Formula & Symmetry & Functional & Result \\
\hline
Cs3U3SnSe8 & R-3m, #166 & r²SCAN+rVV10 & nearest neighbours (U–Se) 2.86 Å; nearest neighbours (Sn–Se) 3.00 Å; nearest neighbours (Cs–Se) 3.58 Å \\
ZrMn2Ga4 & I4/mmm, #139 & DFT-r2SCAN & nearest neighbours (Ga–Ga) 2.52 Å; nearest neighbours (Mn–Mn) 2.60 Å; nearest neighbours (Zr–Ga) 2.78 Å \\
Sc4NiGa & P21/m & DFT-r2SCAN & nearest neighbours (Sc–Ni) 2.44 Å; nearest neighbours (Sc–Ga) 2.78 Å \\
orthorhombic GdCoO3 & - & r²SCAN+U & nearest neighbours (Co–O) 1.92 Å; nearest neighbours (Gd–O) 2.28 Å \\
Cs2Zn2Si8O19 & C2 & DFT-r2SCAN & nearest neighbours (Si–O) 1.59 Å; nearest neighbours (Zn–O) 1.91 Å; nearest neighbours (Cs–O) 3.02 Å \\
Ba2La2CoTe2O12 & R-3 & r²SCAN+U & nearest neighbours (Te–O) 1.90 Å; nearest neighbours (Co–O) 2.11 Å; nearest neighbours (La–O) 2.51 Å; nearest neighbours (Ba–O) 2.70 Å \\
HfRhAu2 & P4/nmm, #129 & DFT-r2SCAN & nearest neighbours (Hf–Rh) 2.72 Å; nearest neighbours (Rh–Au) 2.82 Å; nearest neighbours (Au–Au) 2.91 Å \\
CaLaAsSe & R3m, #160 & r²SCAN+rVV10 & nearest neighbours (La–As) 2.98 Å; nearest neighbours (Ca–As) 3.01 Å; nearest neighbours (Ca–Se) 3.05 Å \\
La5Cu2Zn5 & C2/m, #12 & DFT-r2SCAN & nearest neighbours (Cu–Zn) 2.55 Å; nearest neighbours (Zn–Zn) 2.86 Å; nearest neighbours (La–Cu) 3.05 Å; nearest neighbours (La–Zn) 3.10 Å \\
RaMgAs2 & Fmm2, #42 & r²SCAN+rVV10 & nearest neighbours (As–As) 2.47 Å; nearest neighbours (Mg–As) 2.67 Å; nearest neighbours (Ra–As) 3.43 Å \\
KMnMo2O8 & P-1, #2 & r²SCAN+U & nearest neighbours (Mo–O) 1.72 Å; nearest neighbours (Mn–O) 1.90 Å; nearest neighbours (K–O) 2.77 Å \\
Pd2Au2Al & I4/mmm & DFT-r2SCAN & nearest neighbours (Pd–Al) 2.57 Å; nearest neighbours (Pd–Au) 2.89 Å \\
NaPaF5 & C2/c & DFT-r2SCAN & nearest neighbours (Pa–F) 2.13 Å; nearest neighbours (Na–F) 2.20 Å \\
YAgW2O8 & C2/m, #12 & DFT-r2SCAN & nearest neighbours (W–O) 1.77 Å; nearest neighbours (Y–O) 2.29 Å; nearest neighbours (Ag–O) 2.32 Å \\
KFeNp2S4 & Cmcm, #63 & DFT-r2SCAN & nearest neighbours (Fe–S) 2.35 Å; nearest neighbours (Np–S) 2.78 Å; nearest neighbours (K–S) 3.14 Å \\
ZrTeS2 & P21/m, #11 & r²SCAN+rVV10 & nearest neighbours (Te–S) 2.48 Å; nearest neighbours (Zr–S) 2.62 Å \\